Computed values

Crystal; Space group; Method; Remark; Result
Mg2Cd3S5; Imm2; r2SCAN+D4; -; cell volume V (20 atoms) 479.8 Å³
Ca2Yb2Sb2O; I4/mmm; r2SCAN+rVV10; -; "unit cell volume 348.3 Å³; number of formula units Z 2"
Ba2UNiO6; Fm-3m; DFT-PBEsol; -; "unit cell volume 561.7 Å³; number of atoms in the cell 40"
NaCuZnTe2; R3m; DFT (r2SCAN); -; "unit cell volume (hexagonal axes) 382.2 Å³; number of atoms in the cell 15"
In2PSb; Ima2, orthorhombic; PET-MAD-S 1.6 (machine-learned potential); -; "unit cell volume 963.4 Å³; number of formula units Z 8"
Pd2Ga2Al; P-3m1, trigonal; DFT (r2SCAN); -; unit-cell volume (Z = 1) 80.08 Å³
pyrite-type SiO2; Pa-3, cubic; MACE-MPA-0 (machine-learned potential); -; unit cell volume (12 atoms) 89.97 Å³
Na2BrI; P4/mmm, tetragonal; SevenNet-l3i5 (machine-learned potential); -; "volume of the unit cell 125.6 Å³; number of formula units Z 1"
La3Tl3S3TeSe2; Cm, monoclinic; hybrid DFT (HSE06); -; "volume of the conventional unit cell 769.7 Å³; number of atoms in the cell 24"
triclinic NiV2O6; -; DFT (r2SCAN); -; "conventional cell volume 289.2 Å³; number of atoms in the cell 27"
Cu3In2AlO6; C2/m, monoclinic; DFT-PBE; -; "volume of the unit cell 308.0 Å³; number of formula units Z 2"
Mg2RhP; Amm2; DFT (r2SCAN); -; "cell volume V 136.3 Å³; number of atoms in the cell 8"
La2ScGe2; Immm; PET-OMAD-S (machine-learned potential); -; "cell volume (Z = 2) 256.1 Å³; volume per atom 25.61 Å³"
TiAl3-type Pd3In; I4/mmm, tetragonal; r2SCAN-L; -; cell volume V (Z = 2) 130.9 Å³
Ba2GeTe4; P21/m; DFT-PBEsol; -; "unit cell volume 511.3 Å³; number of formula units Z 2"
KRuBi2O6; R3; SevenNet-l3i5 (machine-learned potential); -; "volume of the conventional unit cell (hexagonal axes) 477.2 Å³; number of atoms in the cell 30"
Bi3O2SeSI; P4nc, tetragonal; r2SCAN+rVV10; -; "unit cell volume 1920 Å³; number of atoms in the cell 80"
MgCdZn2O4; I-4m2, tetragonal; hybrid DFT (HSE06); -; "conventional cell volume 169.8 Å³; number of atoms in the cell 16"
Pd3Pb4; C2/m, monoclinic; DFT-PBEsol; -; "volume of the conventional unit cell 312.1 Å³; number of formula units Z 2"
RbLuF4; Pmma; DFT (r2SCAN); -; "unit cell volume (Z = 2) 213.7 Å³; volume per atom 17.81 Å³"
CaMn2O3; P-3m1, trigonal; r2SCAN+U; -; "conventional cell volume 70.98 Å³; number of formula units Z 1"
TlPbBi2; P4/mmm, tetragonal; DFT (r2SCAN); -; "cell volume 126.3 Å³; number of atoms in the cell 4"
BaCaTi2O6; Imm2, orthorhombic; rigid-ion Morse (force field); doubtful; "conventional cell volume 243.1 Å³; number of formula units Z 2"
MgS; Pmmn, orthorhombic; DFT (r2SCAN); -; unit cell volume (Z = 6) 291.1 Å³